Calculated properties

Within rev-vdW-DF2, half-Heusler PtTiGe is found to have a cell volume (12 atoms) of 214.3 Å³ and a volume per atom of 17.86 Å³.
GaAuPdPt (P4mm) was studied in vdW-DF2, where its cell volume V equals 70.37 Å³ and its number of formula units Z equals 1.
Within r2SCAN+rVV10, Sn₂CdZn₃O₆ (P4mm) is found to have a unit-cell volume of 181.1 Å³ and a number of formula units Z of 1.
Within SevenNet-0 (machine-learned potential), SnSiGe2 (P-4m2) is found to have a cell volume V of 101.7 Å³ and a number of atoms in the cell of 4.
Within r2SCAN, NiCuKSe₃ (P2₁/m) is found to have a unit-cell volume (Z = 2) of 266.5 Å³.
SnCd₄SSe₄ (R3m) was studied in HSE06, where its volume of the conventional unit cell (hexagonal axes) equals 697.8 Å³ and its number of atoms in the cell equals 30.
Within HSE12s, Ba3Mg3Pd3ZnCd2 (Cm) is found to have a volume of the unit cell of 681.8 Å³ and a number of formula units Z of 2.
Os12Ir5B17 (P-6m2) was studied in r2SCAN, where its unit-cell volume equals 354.6 Å³ and its number of formula units Z equals 1.
Within MACE-MPA-0 (machine-learned potential), Al₄Ga₂PtY (P4/mmm) is found to have a unit-cell volume (8 atoms) of 148.3 Å³ and a volume per atom of 18.54 Å³.
Within PBE0, CrCl3 (C2/m) is found to have a volume of the conventional unit cell (Z = 4) of 421.3 Å³ and a volume per atom of 26.33 Å³.
Within HSE06, Al₃Co₂Rh (P4/mmm) (remark: doubtful) is found to have a cell volume V of 72.15 Å³ and a number of formula units Z of 1.
Within r2SCAN+rVV10, Al₃Y₆O (Cmc2₁) is found to have a unit cell volume (Z = 4) of 1015 Å³.
β-magnesium silicide was studied in PET-MAD-S 1.6+D3(BJ) (machine-learned potential), where its volume of the unit cell (12 atoms) equals 249.1 Å³.
GaAlAsN (P3m1) was studied in PET-OMAD-S (machine-learned potential), where its conventional cell volume (8 atoms) equals 130.3 Å³.
AlGaN₂ (Cm) was studied in PBEsol, where its unit cell volume equals 174.9 Å³ and its number of formula units Z equals 4.
Within r2SCAN, In (Pm-3m) is found to have a unit cell volume (1 atom) of 28.30 Å³.
RuTi₂ (P3̄m1) was studied in SCAN, where its volume of the conventional unit cell equals 90.77 Å³ and its number of formula units Z equals 2.
ZnAuPt (I4mm) was studied in HISS, where its unit-cell volume equals 91.93 Å³, its number of atoms in the cell equals 6 and its volume per atom equals 15.32 Å³.
Within PET-OMat-S (machine-learned potential), Co₂MnGe (Cmmm) is found to have a unit cell volume (Z = 2) of 95.36 Å³.
SiC3O8 (C2) was studied in r2SCAN, where its unit-cell volume (24 atoms) equals 238.4 Å³ and its volume per atom equals 9.934 Å³.
zincblende boron arsenide was studied in GFN1-xTB (tight binding), where its unit cell volume (Z = 4) equals 104.4 Å³.
Within MACE-MPA-0 (machine-learned potential), MnCo₄Fe₅ (P4/mmm) is found to have a cell volume V of 116.0 Å³ and a number of atoms in the cell of 10.
Within PET-MAD-S 1.6 (machine-learned potential), AuAgTi₄Zr₆ (I4/mmm) is found to have a volume of the conventional unit cell of 487.1 Å³ and a number of formula units Z of 2.
germanium monosulfide (Cmcm) was studied in rev-vdW-DF2, where its volume of the unit cell equals 161.3 Å³ and its number of atoms in the cell equals 8.